r2SCAN+SOC run on CaMg2SbN (space group P4/mmm) finished: r2SCAN band gap with spin-orbit coupling = 0.31 eV
r2SCAN+rVV10 run on CsMnAmSe₃ (space group Cmcm, no. 63) finished: avg. Bader charge (Cs) = 0.81 e, avg. Bader charge (Mn) = 1.03 e, avg. Bader charge (Am) = 1.64 e, avg. Bader charge (Se) = -1.16 e
r2SCAN+SOC run on Na₂HPO₄ (disodium hydrogen phosphate) (space group P2₁/c, no. 14), hole-type charge carriers (remark: The holes are so heavy that they may hop rather than move in bands, which the calculation assumes) finished: S (300 K, doping 1e+18 cm⁻³) = 793 μV/K, S (300 K, doping 1e+19 cm⁻³) = 595 μV/K, S (300 K, doping 1e+20 cm⁻³) = 397 μV/K, S (300 K, doping 1e+21 cm⁻³) = 202 μV/K
r²SCAN run on ScPd₂Sb (space group Fm3̄m, no. 225) finished: ρ = 8.90 g/cm3, cohesive energy = 4.54 eV atom⁻¹, electronic density of states at the Fermi level N(EF) = 0.324 per eV per atom